Simulation summary

CrZr6As2 (space group P-62m, #189), pressurized to 15 GPa / PBEsol+DMFT / γ 16.245 mJ/(mol K²)
NiCoFeMn (space group R3m, #160) / PBEsol+DMFT / γ 35.016 mJ/(mol K²)
VAu (space group P21/m) / PBEsol+DMFT / γ 5.626 mJ/(mol K²)
FeTa6P2 (space group P-62m, #189) / PBEsol+DMFT / γ 17.190 mJ/(mol K²)
AlAgCo2 (space group P3m1, #156), [1-100] axis strained uniaxially by -1% / PBEsol+DMFT / γ 59.88 mJ/(mol K²)
Al9NiTi2 (space group P-1, #2) / PBEsol+DMFT / γ 13.67 mJ/(mol K²)
IrRu7 (space group P4/mmm, #123) / PBEsol+DMFT / γ 90.80 mJ/(mol K²)
Co6BSi2 (space group P-62m, #189) / PBEsol+DMFT / γ 56.637 mJ/(mol K²)
Nb2La5O12 (space group C2/m, #12), [100] axis strained uniaxially by +2.25% / PBEsol+DMFT / γ 6.10 mJ/(mol K²)
AlAg2Ti (space group Fm-3m, #225) / PBEsol+DMFT / γ 6.076 mJ/(mol K²)
Ni3CoLu2 (space group R-3m, #166) / PBEsol+DMFT / γ 28.932 mJ/(mol K²)
PdCu2Ir2 (space group R-3m, #166) / PBEsol+DMFT / γ 8.485 mJ/(mol K²)
LaRuCoAs2 (space group I-4m2) / PBEsol+DMFT / γ 6.170 mJ/(mol K²)
Al3PtCo2 (space group P4/mmm, #123), (110) facet, film 7.9 angstroms in thickness / PBEsol+DMFT / γ 24.906 mJ/(mol K²)
TiTe2 (space group P63mc), +1.5% biaxial strain in the (0001) plane / PBEsol+DMFT / γ 4.803 mJ/(mol K²)
NiIr2 (space group P-3m1, #164), under biaxial strain of +0.75% in the (11-20) plane / PBEsol+DMFT / γ 10.878 mJ/(mol K²)